Benchmark for LiNO3 (R-3c)

Heat capacity at 300 K: measured: 83.3 J/(mol K) (heat capacity, 298 K); 80.12 J/(mol K) (heat capacity, 298.15 K) | calculated: PET-OMAD, quasi-harmonic to first order, at constant pressure (on a structure that the potential relaxed and DFT didn't), by a learned potential 84 J/(K mol LiNO3)